Computed values

## AuFeV (space group I4mm, tetragonal)
r2SCAN with spin–orbit coupling results
orbital moment of Au for a-axis magnetisation: -0.009 μB

## Pt$_2$Te (space group P-3m1, trigonal)
r2SCAN+D4 results
ΔH$_f$: -0.10 eV/atom

## Ga$_5$CuTi$_4$(110) slab (space group P4/m, tetragonal), 4.4 Å film
HSE results
remark: doubtful: it includes the strain energy of another functional's geometry
surface energy per unit area: 2.19 J/m2

## NaUO$_5$B (space group Pbcm, orthorhombic)
r²SCAN results
electric field gradient V$_{zz}$ at Na: 1.62 ×10²¹ V/m²
sodium electric field gradient (EFG) asymmetry parameter: 0.39
Na quadrupolar coupling constant C$_Q$ (absolute value): 4.08 MHz
highest NQR transition frequency for Na: 2.09 MHz
electric field gradient V$_{zz}$ at U: 94.2 ×10²¹ V/m²
uranium electric field gradient (EFG) asymmetry parameter: 0.08